First-principles data

HSE06 gives Sr2HfRuO6 [I4/m, no. 87] a calculated direct gap E_g^dir of 0.93 eV.
PBEsol predicts that ordered Mg0.5Zn0.5Sr [Fm-3m, no. 225] has a density of states within about 0.2 eV of the Fermi energy of 0.732 states/eV per atom, a Fermi-surface average of v_F of 4.543 10⁵ m/s, a Hill shear modulus of 14.66 GPa, a Hill Young's modulus E_H of 36.42 GPa, a c11 of 35.93 GPa and a c12 of 17.31 GPa.
PBEsol with spin–orbit coupling predicts that Y4ZnTe3 [Cmmm, no. 65] has a phonon energy ħω below which 50% of the resistivity ρ(77 K) arises of 11 meV.
r²SCAN gives scheelite-type LiLuF4 a modulus of rigidity of 35.7 GPa, a Young's modulus of 95.0 GPa, a lateral contraction ratio ν of 0.33, a density of 6.24 g/cm^3, a bulk modulus under hydrostatic loading of 92.2 GPa and an A^U of 1.1. Experimentally, LiLuF4 (I41/a) has a density of 6.186 g/cm³ (scheelite, 300 K) and a bulk modulus of 85 GPa (tetragonal I4_1/a, Birch-Murnaghan fit to experimental P-V data).
HSE06 gives Rb2UF6 [P-62m] a magnetization M of 0.22 μ_B/atom.
r2SCAN+rVV10 predicts that NiScAlS4 [Pnma] (no spin) has a heat of formation of -1.26 eV per atom.
HSE06 with spin–orbit coupling predicts that positive charge carriers (holes) in MgAlO(PO4) [P21/c, no. 14] (remark: The holes are so heavy that they may hop rather than move in bands, which the calculation assumes) has a peak relaxation-time-normalized power factor at 300 K of 9.2 ×10¹⁰ W/(m K² s), a peak relaxation-time-normalized power factor at 600 K of 12 ×10¹⁰ W/(m K² s) and a peak relaxation-time-normalized power factor at 900 K of 13 ×10¹⁰ W/(m K² s).
r2SCAN with spin–orbit coupling gives mobile electrons in Be(H2PO2)2 [P41212, no. 92] a thermopower at 900 K for a doping level of 1e+18 cm⁻³ of -812 uV/K, a thermopower at 900 K for a doping level of 1e+19 cm⁻³ of -614 uV/K, a thermopower at 900 K for a doping level of 1e+20 cm⁻³ of -415 uV/K and a thermopower at 900 K for a doping level of 1e+21 cm⁻³ of -218 uV/K.